Calculated properties

Compound  Space group  Method  Result
Ni2Cu5Al  #123  r2SCAN meta-GGA  cell volume V (Z = 1) 91.12 Å³
Au3AgZn4  #166  DFT (PBEsol)  conventional cell volume (hexagonal axes, 24 atoms) 366.4 Å³; volume per atom 15.27 Å³
PrSBr  #14  r²SCAN+rVV10  cell volume 344.3 Å³; number of atoms in the cell 12
Sc2AsSe  #123  r2SCAN meta-GGA  volume of the unit cell 81.48 Å³; number of formula units Z 1; volume per atom 20.37 Å³